First-principles data

Formula	Symmetry	Theory	Result
V3CrRh	C2/m	r2SCAN+SOC	magnetic anisotropy constant K 0.041 MJ/m³; E_MCA 0.0042 meV per magnetic atom; spin magnetization 0.11 T
Ni-Rh-Ga compound Ni6RhGa	#12	r2SCAN+SOC	magnetic anisotropy constant K 0.49 MJ/m³; E_MCA 0.039 meV per magnetic atom; μ₀H_a 2.3 T; dimensionless magnetic hardness (κ) 1.47; theoretical maximum energy product 57 kJ/m³; spin magnetization 0.53 T
Ni2Rh2IrPt2	C2/m	r2SCAN+SOC	magnetic anisotropy constant K 6.60 MJ/m³; E_MCA 0.78 meV per magnetic atom; μ₀H_a 33 T; dimensionless magnetic hardness (κ) 5.68; theoretical maximum energy product 51 kJ/m³; spin magnetization 0.51 T
Nb-W-Fe compound Nb2WFe	#123	r2SCAN+SOC	magnetic anisotropy constant K 1.15 MJ/m³; E_MCA 0.46 meV per magnetic atom; μ₀H_a 13 T; dimensionless magnetic hardness (κ) 5.42; theoretical maximum energy product 10 kJ/m³; spin magnetization 0.22 T
Mn-Ir compound MnIr4	#87	r2SCAN+SOC	magnetic anisotropy constant K -1.92 MJ/m³; E_MCA -0.84 meV per magnetic atom
TaMn2B4	Immm	r2SCAN+SOC	magnetic anisotropy constant K 0.39 MJ/m³; E_MCA 0.075 meV per magnetic atom; μ₀H_a 1.1 T; dimensionless magnetic hardness (κ) 0.81; theoretical maximum energy product 151 kJ/m³; spin magnetization 0.87 T
Zr-Mn-Zn compound Zr2MnZn6	#164	r2SCAN+SOC	magnetic anisotropy constant K -0.17 MJ/m³; E_MCA -0.15 meV per magnetic atom
MnGaAlSe4	I-4	r2SCAN+SOC	magnetic anisotropy constant K 0.022 MJ/m³; E_MCA 0.023 meV per magnetic atom